DFT (PBEsol) predicts that triclinic barium bismuth oxide (BaBiO3) (P-1, No. 2) has a DOS near E_F (about ±0.2 eV) of 0.058 states/eV per atom.

r2SCAN meta-GGA gives monoclinic F6Li5Na (C2/m, No. 12) a volume of 8.7 Å³/atom.

r2SCAN meta-GGA gives CaPt4In6 (I-42m) a rigidity modulus of 44.9 GPa, a Young's modulus of elasticity of 118 GPa, a Poisson's ratio σ of 0.31, a density of 10.3 g/cm³, a bulk modulus of 104 GPa and a universal anisotropy index (5G_V/G_R + K_V/K_R − 6) of 0.20.

HSE06 hybrid DFT gives tellurium-I an optical dielectric constant of 26.0, an optical refractive index of 5.10, a birefringence Δn of 1.278, a R (below E_g) of 0.452 and an electronic polarizability volume of 7.30 Å³ per formula unit. As measured, it has an electronic permittivity of 38 (along c, 298 K), a refractive index of 4.8 (trigonal, polycrystal, extrapolated to infinite wavelength) and a size of the birefringence of 1.45 (single crystal).

r2SCAN meta-GGA gives tetragonal AlHfRu2 (P4/mmm, No. 123) an unscreened Drude plasma frequency ħω_p of 5.27 eV, a lowest principal unscreened plasma frequency of 5.12 eV, an energy of the lowest plasmon mode of 21.61 eV, a solar absorptance α_s (opaque) of 49 %, a luminous transmittance T_lum for a 10 nm thin film of 26 % and a spectral extent of optical hyperbolicity of 0.00 eV.

r²SCAN+rVV10 gives trigonal Fe8NbScZr2 (P3m1, No. 156) a magnetic moment per atom of 1.21 μ_B/atom.

r2SCAN meta-GGA gives tetragonal BaCuPdSi2 (I-4m2, No. 119) a real part of the dielectric constant at a wavelength of 633 nm of -3.8 and an ε″(633 nm) of 9.8.

HSE06 hybrid DFT predicts that rhombohedral CdMg2Se5Zn2 (R3m, No. 160) has a calculated energy band gap of 2.25 eV.